In2Zr3Ca3N2 [P-4m2] | PBEsol | unit cell volume (10 atoms): 196.9 Å³
AlSe [Cm] | vdW-DF2 | unit cell volume: 219.7 Å³ | number of formula units Z: 4
2H-TaSe2 [P63/mmc] | rev-vdW-DF2 | cell volume: 133.4 Å³ | number of atoms in the cell: 6
Zr4Hf [I4/m] | PET-OMat-S (machine-learned potential) | conventional cell volume: 230.5 Å³ | number of formula units Z: 2
ScFe6Sn6 [P6/mmm] | PBE | conventional cell volume (Z = 1): 222.6 Å³
Co2Ni3Si10 [I4/mmm] | GFN1-xTB (tight binding) | volume of the conventional unit cell (Z = 2): 429.3 Å³
AlNi3 [P6_3/mmc] | r2SCAN | unit-cell volume: 88.00 Å³ | number of atoms in the cell: 8
Y3Zr [Pm-3m] | HSE06 | unit-cell volume (Z = 1): 119.9 Å³
ZnCuKTe2 [I-4m2] | r2SCAN+rVV10 | unit-cell volume: 265.3 Å³ | number of formula units Z: 2
marcasite RuP2 | PBE | conventional cell volume: 88.43 Å³ | number of atoms in the cell: 6 | volume per atom: 14.74 Å³
AlCdAgTe3 [Cm] | r2SCAN+rVV10 | unit cell volume (Z = 2): 380.5 Å³
cubic MgO2 | GAM | cell volume V (12 atoms): 117.1 Å³
A15 GaMo3 | PET-MAD-S 1.6 (machine-learned potential) | cell volume (Z = 2): 121.0 Å³ | volume per atom: 15.12 Å³
ZnLaCsTe3 [Cmcm] | PBEsol | volume of the conventional unit cell: 902.6 Å³ | number of formula units Z: 4 | volume per atom: 37.61 Å³
Ca3(BO3)As [P63/mmc] | r2SCAN | volume of the unit cell: 269.9 Å³ | number of atoms in the cell: 16
Ge2Y2O5 [P-3m1] | LDA | volume of the conventional unit cell (Z = 1): 126.8 Å³
Co2La2O5 [Pnma] | r2SCAN+U | conventional cell volume: 498.2 Å³ | number of atoms in the cell: 36
GaSc2N3 [I4/mmm] | PBEsol | unit-cell volume (Z = 2): 128.0 Å³
NpCs2O2Se2 [C2/m] | r2SCAN+rVV10 | cell volume (14 atoms): 403.9 Å³
NiGd [Cmcm] | RPBE | unit-cell volume: 171.8 Å³ | number of atoms in the cell: 8 | volume per atom: 21.48 Å³
Cd4S2SeTe [I-42m] | SevenNet-l3i5 (machine-learned potential) | unit-cell volume: 470.7 Å³ | number of atoms in the cell: 16
TcTi3AlCo8Si16O51 [P1] | r2SCAN+U+rVV10 | unit-cell volume: 1193 Å³ | number of atoms in the cell: 80
CoMnP4 [P2/m] | PBEsol | unit-cell volume (6 atoms): 75.05 Å³ | volume per atom: 12.51 Å³
VSiO3 [C2/c] | r2SCAN+U | unit cell volume: 421.2 Å³ | number of formula units Z: 8 | volume per atom: 10.53 Å³
RbNaAlF6 [P312] | r2SCAN | volume of the unit cell (9 atoms): 154.7 Å³ | volume per atom: 17.19 Å³
W2TiO6 [P2_1/c] | r2SCAN | volume of the conventional unit cell (18 atoms): 196.6 Å³
W5Ta [P-3m1] | LDA | volume of the conventional unit cell (6 atoms): 93.98 Å³
Sc2(SeO3)3 [P63/m] | r2SCAN | unit cell volume: 445.2 Å³ | number of formula units Z: 2
Cu3Mg2P [P6_3/mmc] | r2SCAN | unit cell volume: 166.0 Å³ | number of formula units Z: 2 | volume per atom: 13.83 Å³
SnCd4Se5 [I4/mmm] | PET-OMat-S (machine-learned potential) | cell volume (Z = 2): 490.0 Å³
TmLa3 [Pm-3m] | r2SCAN | cell volume V (4 atoms): 141.5 Å³
ordered In0.5Sc0.5N [P4/mmm] | PBEsol | cell volume: 47.76 Å³ | number of atoms in the cell: 4